## Cr₂AlC in R3m, #160
r2SCAN meta-GGA results
root-mean-square displacement of Cr along one axis at 298 K: 0.055 Å
root-mean-square displacement of Al along one axis at 298 K: 0.071 Å
root-mean-square displacement of C along one axis at 298 K: 0.062 Å

## SnVAsO₆ in P312, #149
TASK results
remark: not the ground state
DOS within ~0.2 eV of EF: 0.193 states/eV per atom
degree of spin polarisation around EF: 98.38 %
largest on-site spin moment: 1.879 μ_B

## Ba₄YNb₃O₁₂ in Im-3m, #229
r2SCAN meta-GGA results
ħω_p (intraband, unscreened): 2.25 eV
lowest volume plasmon energy Ep: 1.47 eV
width of the transparency window above the plasmon: 0.00 eV
solar absorptance αs (opaque): 79 %
visible light transmittance of a 10 nm film: 97 %
average interband dielectric loss factor ε″ over the 800–2500 nm band: 3.7

## PdAs₂ in Pnnm, #58
r2SCAN meta-GGA results
occupation n_4d per Pd atom: 9.0
occupied Pd 4d band center relative to the Fermi level: -4.23 eV
occupation n_4s per As atom: 1.7
occupied As 4s band center relative to the Fermi level: -11.18 eV
occupation n_4p per As atom: 3.4
occupied As 4p band center relative to the Fermi level: -3.57 eV

## Y₂RuGa in P4/mmm, #123
r2SCAN meta-GGA results
ħω_p (intraband, unscreened): 4.57 eV
lowest volume plasmon energy Ep: 12.07 eV
solar absorptance αs (opaque): 45 %
visible light transmittance of a 10 nm film: 28 %
spectral width of the hyperbolic regime: 0.00 eV
average interband dielectric loss factor ε″ over the 800–2500 nm band: 31

## Sc2TiN3 in C2/m, (10-1) surface
r2SCAN meta-GGA results
surface energy γ: 1.4 J m-2

## SrHf2N3 in P-3m1
r2SCAN meta-GGA results
volume per atom: 13 Å³/atom

## Cu₂ZnSnS₄ in I-4, #82, neutral Sn vacancy (V_{Sn}), at the Sn-rich extreme
r2SCAN meta-GGA results
unrelaxed defect formation energy: 4.16 eV

## Ti₂Pd₆Au in C2/m, #12
r2SCAN meta-GGA results
N_3d(EF) of Ti in states/(eV·Ti atom): 1.63
N_4d(EF) of Pd in states/(eV·Pd atom): 0.30
N_5d(EF) of Au in states/(eV·Au atom): 0.10

## TlTmS₂ in R-3m, #166
r2SCAN+rVV10 results
conduction-band effective mass parallel to the ab plane: 1.0 m_0
electron effective mass along the c axis: 0.66 m_0

## ScHfSn₄ in Amm2, #38
r2SCAN meta-GGA results
ħω_p (intraband, unscreened): 3.96 eV
lowest unscreened intraband plasma energy over electric-field directions: 2.95 eV
lowest volume plasmon energy Ep: 14.74 eV
solar absorptance αs (opaque): 39 %
visible light transmittance of a 10 nm film: 18 %
spectral width of the hyperbolic regime: 0.00 eV

## Cs₂PtH₆ in Fm-3m, #225
r2SCAN meta-GGA results
wavenumber of the highest-lying longitudinal polar phonon: 1770 1/cm

## CaZn11Si in C2/m
r2SCAN meta-GGA results
optical dielectric constant (real part, 633 nm): -21
absorptive part ε2 of the complex permittivity for 633 nm light: 38

## Li₂TiV₃O₈ in R-3m, #166
r2SCAN+U results
CIELAB lightness: 41
a* coordinate in CIELAB color space: -5
yellowness (b*): -2
chroma in the CIE L*a*b* colour space: 6

## BaAu₅ in P6/mmm, #191
PBEsol with spin–orbit coupling results
superconducting transition temperature for μ* = 0.10: 0.71 K
superconducting transition temperature for μ* = 0.16: 0.17 K

## (111)-oriented Ag₂CdGeTeSe₃ surface in Cm, #8, Ag-terminated, with Se and Cd beneath, from the bulk band edges
HSE06 hybrid DFT results
E_vac − E_CBM: 4.9 eV